Crystal & Space group & Case & measured & Theory & Remark & Result \\
\hline
Sc$_4$IrZn$_3$ & P4/mmm, #123 & - & - & DFT (r2SCAN) & - & N(E$_F$) 0.65 per eV per atom \\
amorphous Hf0.9P0.1O2.05 on SiGe3 & - & - & - & dielectric-dependent PBE0 & a learned potential made the glass; this method failed its lab check & calculated energy gap of the insulator 6.398 eV \\
BiCdO2Cl & P21/m & at 300 K & - & r2SCAN+rVV10 & - & median phonon group velocity (heat-carrying modes, κ$_{max}$ direction) 1.7 km s⁻¹; median lifetime of heat-carrying phonons along the direction of highest thermal conductivity 6.2 ps \\
HgSb$_2$ & I4$_1$/amd, #141 & - & - & r2SCAN+rVV10 & - & ρλ figure of merit along the worst transport axis 23.3 ×10⁻¹⁶ Ω m² \\
Y$_2$Co$_{15}$Ni$_2$ & R$\bar{3}$m, #166 & - & - & DFT (r2SCAN) & - & Y 4d contribution to N(E$_F$) in states per eV per Y atom 0.43; Co 3d contribution to N(E$_F$) in states per eV per Co atom 0.80; Ni 3d contribution to N(E$_F$) in states per eV per Ni atom 0.71 \\
ordered Ba$_{0.5}$Sr$_{0.5}$ZrAs$_2$ & P$\bar{3}$m1, #164 & 2 + 2 superlattice & - & DFT (r2SCAN) & - & ρ 5.674 g cm⁻³; average nearest-neighbour interatomic distance 2.875 Å; unit-cell edge length a 4.061 Å; length of lattice vector c 28.98 Å; average bond length from Ba to its 6 closest atoms 3.234 Å; average bond length from Sr to its 6 closest atoms 3.107 Å \\
film of crystalline Zn$_3$Ru on a-HfSiO$_4$, with 4.5 O/nm² at the interface & - & - & - & DFT (r2SCAN) & a learned potential made the glass & Φ$_m$,vac (separated metal slab) 4.652 eV; unrelaxed W$_{sep}$ 1.953 J/m² \\
Cs$_5$RuO$_4$F$_2$ & Amm2, #38 & - & - & r2SCAN+rVV10 shifted to the HSE06 gap & - & refractive index at 589 nm for light polarized along a 1.80; refractive index along the b axis at 589 nm 1.79; real part of the refractive index for E ∥ c at 589 nm 1.77 \\
ordered MgTe$_{0.25}$Se$_{0.75}$ & R3m, #160 & - & - & DFT (r2SCAN) & - & ε$_∞$ (r2SCAN) 4.48 \\
CaAs2O6 & P-31m & electrons & - & r2SCAN + spin-orbit coupling & - & maximum S²σ/τ at 300 K 2.9 ×10¹⁰ W/(m K² s); maximum S²σ/τ at 600 K 7.8 ×10¹⁰ W/(m K² s); maximum S²σ/τ at 900 K 14 ×10¹⁰ W/(m K² s) \\
Sr$_5$SnSe$_6$ & C2/m, #12 & (0 1 0)-oriented surface, 6.5 Å film & - & DFT-PBEsol & - & E$_{surf}$ 0.82 J/m² \\
Ba2Cd(BO3)2 & C2/m & at 600 K & - & DFT (r2SCAN) & - & grain-interior phonon thermal conductivity parallel to a at 100 nm grain size 1.3 W m⁻¹ K⁻¹; b-axis κ$_{ph}$ within one 100 nm crystallite 1.4 W m⁻¹ K⁻¹; intragrain lattice thermal conductivity along c for a grain size of 100 nm 1.0 W m⁻¹ K⁻¹ \\
cubic SnTe & - & +3% uniaxial strain along [110] & unstrained SnTe (Fm-3m): band gap = 0.3 eV (0 K) & HISS+SOC & - & calculated band gap 0.00 eV \\
MgCoCl$_4$·8H$_2$O & P$\bar{1}$, #2 & - & - & r2SCAN+U+rVV10 & - & splitting between the top valence band and the next same-spin band 0.01 eV \\
KTa$_x$Nb$_{1-x}$O$_3$ (x = 0.25)–LaScO$_3$ heterointerface, strained to KTa$_{0.25}$Nb$_{0.75}$O$_3$ (001) & - & - & - & a dielectric-dependent hybrid + spin-orbit coupling & - & valence band step from LaScO$_3$ to KTa$_{0.25}$Nb$_{0.75}$O$_3$ 0.071 eV; calculated energy gap of KTa$_{0.25}$Nb$_{0.75}$O$_3$ 3.019 eV; calculated energy gap of LaScO$_3$ 6.198 eV \\
TiNb$_4$WC$_4$ & P$\bar{1}$, #2 & neutral vacancy on the Nb sublattice (V$_{Nb}$) (site 2 of 2), 30-atom cell & - & r2SCAN+SOC & - & density of electronic states g(E) within roughly 0.4 eV on either side of the Fermi level 0.372 states/eV per atom \\
TaCoRhGa & F-43m & - & - & DFT (r2SCAN) & - & L* value 78; a* (CIELAB colour) -7; b* 3; CIELAB chroma C* 7 \\
Ag$_3$In & I4/mmm, #139 & - & - & DFT (r2SCAN) & - & elastic stiffness constant C$_{11}$ 102 GPa; elastic stiffness constant C$_{12}$ 85.4 GPa; elastic stiffness constant C$_{13}$ 88.7 GPa; elastic stiffness constant C$_{33}$ 99.1 GPa; elastic stiffness constant C$_{44}$ 41.3 GPa; elastic stiffness constant C$_{66}$ 40.2 GPa \\
CrPd3 & I4/mmm & - & - & DFT (r2SCAN) & - & absorption cross section per unit volume of a small sphere in water from 400 to 700 nm 19 μm²/μm³; absorption cross section per unit volume of a small sphere in water from 700 to 1350 nm 4.0 μm²/μm³ \\
LaYTe$_3$ & Cmcm, #63 & - & - & r2SCAN+rVV10 & - & distance to the convex hull 5 meV/atom; cohesive energy E$_c$ 5.00 eV atom⁻¹; ρ 6.03 g cm⁻³; formation energy per atom including spin-orbit coupling -1.774 eV atom⁻¹ \\
Ag2GaAlO4 & P-3m1 & Mg on Al's site, in equilibrium with the phases into which the crystal would decompose & - & r2SCAN with HSE06 band edges & further charges may be stable & defect formation energy at the valence band maximum (q = 0) 1.54 eV; defect formation energy at the valence band maximum (q = -1) 1.90 eV \\
La6Ag5In & Cmmm & - & - & DFT (r2SCAN) & - & shear modulus 16.6 GPa; Young's modulus 45.1 GPa; transverse contraction ratio 0.36; ρ 7.27 g cm⁻³; hydrostatic bulk modulus 52.1 GPa; universal anisotropy index A^U 0.91 \\
V$_2$Se & P4/nmm, #129 & - & - & optB88-vdW & - & density of electronic states g(E) within roughly 0.4 eV on either side of the Fermi level 0.807 states/eV per atom \\
KBaYSi$_2$O$_7$ & P2$_1$/c, #14 & N substituting for O (N$_{O}$), site 4e at 0.18 0.7 0.76 & - & hybrid DFT (HSE06) & - & (0/−1) charge transition level above the VBM 2.62 eV; (0/−1) charge transition level below the CBM 3.87 eV \\